{"compound": "In2CN2O2", "space_group": "P63/mmc", "method": "DFT-r2SCAN", "conventional cell volume [Å³]": 175.5, "number of formula units Z": 2}
{"compound": "Np4O3S", "space_group": "#221", "method": "SevenNet-l3i5 (machine-learned potential)", "cell volume [Å³]": 142.8, "number of formula units Z": 1}
{"compound": "MoSe4Tl2", "space_group": "#5", "method": "DFT-r2SCAN", "unit cell volume [Å³]": 1604, "number of atoms in the cell": 56}
{"compound": "Al4CoNiPt2", "space_group": "#99", "method": "DFT-PBEsol", "unit cell volume [Å³]": 103.1, "number of formula units Z": 1}
{"compound": "BaMg2Sb4Sr3", "space_group": "#8", "method": "DFT-PBEsol", "cell volume V (20 atoms) [Å³]": 685.9, "volume per atom [Å³]": 34.29}
{"compound": "CaNi", "space_group": "#166", "method": "DFT-r2SCAN", "volume of the unit cell (hexagonal axes, 12 atoms) [Å³]": 296.6}
{"compound": "HfNiSi2", "space_group": "#123", "method": "DFT-PBE", "volume of the conventional unit cell (Z = 1) [Å³]": 57.41}
{"compound": "Hg6SSeTe4", "space_group": "#5", "method": "optPBE-vdW", "volume of the conventional unit cell (24 atoms) [Å³]": 770.5}
{"compound": "AuH5Na2", "space_group": "#107", "method": "DFT-PBEsol", "cell volume V [Å³]": 196.2, "number of atoms in the cell": 16}
{"compound": "Li2Ga2SSe3", "space_group": "C2", "method": "DFT-HSE06", "cell volume V [Å³]": 359.5, "number of atoms in the cell": 16}
{"compound": "Tl2ThAs2O6", "space_group": "C2/m", "method": "r2SCAN+rVV10", "volume of the unit cell (Z = 2) [Å³]": 429.2, "volume per atom [Å³]": 19.51}
{"compound": "Li2N3VY", "space_group": "#12", "method": "r2SCAN+rVV10", "unit cell volume [Å³]": 333.2, "number of atoms in the cell": 28, "volume per atom [Å³]": 11.90}
{"compound": "AlCuMg2Te4", "space_group": "#7", "method": "r2SCAN+rVV10", "cell volume (16 atoms) [Å³]": 482.1}
{"compound": "Al2Ga3InN6", "space_group": "#25", "method": "DFT-PBEsol", "unit-cell volume [Å³]": 139.9, "number of atoms in the cell": 12}
{"compound": "LaPRh", "space_group": "#109", "method": "DFT-HSE06", "conventional cell volume (12 atoms) [Å³]": 243.4, "volume per atom [Å³]": 20.28}
{"compound": "Al4Ca2PdPt5", "space_group": "#65", "method": "HSEsol", "unit cell volume [Å³]": 414.5, "number of formula units Z": 2}
{"compound": "Al2C4Nb3Ti3", "space_group": "#164", "method": "TM", "cell volume V [Å³]": 155.4, "number of atoms in the cell": 12}
{"compound": "AgAs4La2Pd3", "space_group": "#115", "method": "DFT-r2SCAN", "conventional cell volume (10 atoms) [Å³]": 201.7, "volume per atom [Å³]": 20.17}
{"compound": "β-K2SO4-type O4SeTl2", "method": "revPBE", "remark": "it relaxed far from the starting structure", "cell volume V (28 atoms) [Å³]": 884.0}
{"compound": "AuIrLa6Ru2", "space_group": "#146", "method": "DFT-r2SCAN", "unit-cell volume (hexagonal axes) [Å³]": 916.5, "number of atoms in the cell": 30, "volume per atom [Å³]": 30.55}
{"compound": "Ga2InPSb2", "space_group": "#156", "method": "PET-MAD-S 1.6 (machine-learned potential)", "conventional cell volume [Å³]": 167.2, "number of formula units Z": 1, "volume per atom [Å³]": 27.86}
{"compound": "Ca5Ga", "space_group": "#123", "method": "DFT-PBEsol", "cell volume V (Z = 1) [Å³]": 207.6}
{"compound": "HfO3Sr", "space_group": "#63", "method": "MACE-MPA-0 (machine-learned potential)", "conventional cell volume (40 atoms) [Å³]": 557.1}
{"compound": "AsBa2PSc2", "space_group": "#74", "method": "DFT-r2SCAN", "unit cell volume [Å³]": 794.8, "number of formula units Z": 4}
{"compound": "AgAuCu4", "space_group": "#216", "method": "TM", "unit cell volume (24 atoms) [Å³]": 316.4}
{"compound": "C2TaZr", "space_group": "#166", "method": "optB88-vdW", "conventional cell volume (hexagonal axes) [Å³]": 143.7, "number of formula units Z": 3}
{"compound": "Mg3VS4", "space_group": "Pm-3m", "method": "DFT-r2SCAN", "cell volume [Å³]": 138.6, "number of atoms in the cell": 8, "volume per atom [Å³]": 17.33}
{"compound": "BaSiF6", "space_group": "R-3m", "method": "PET-MAD-S 1.6 (machine-learned potential)", "unit-cell volume (hexagonal axes) [Å³]": 314.1, "number of formula units Z": 3, "volume per atom [Å³]": 13.09}
{"compound": "Hg2P4SiSn", "space_group": "#121", "method": "DFT-HSE06", "unit cell volume [Å³]": 369.9, "number of formula units Z": 2}
{"compound": "MoNbSi8Ti2Zr4", "space_group": "#8", "method": "PET-MAD-S 1.6 (machine-learned potential)", "cell volume (32 atoms) [Å³]": 515.3}
{"compound": "Ba3Cl2Lu2O5", "space_group": "#139", "method": "HSE06+D3", "volume of the unit cell (Z = 2) [Å³]": 454.1}
{"compound": "AlAu2La", "space_group": "#166", "method": "DFT-HSE06", "volume of the unit cell (hexagonal axes, Z = 3) [Å³]": 273.1}